Calculated properties

[HISS] Mn4Fe5Si3 (Imm2, no. 44): unit cell volume (24 atoms) = 324.8 Å³
[PET-OMat-S (machine-learned potential)] chalcopyrite lithium indium telluride: unit cell volume (16 atoms) = 546.3 Å³
[r2SCAN meta-GGA] Ba2PtO3 (Imm2, no. 44): conventional cell volume (Z = 2) = 212.0 Å³
[SevenNet-0 (machine-learned potential)] HfZrSi2O8 (P2): unit-cell volume = 138.4 Å³, number of formula units Z = 1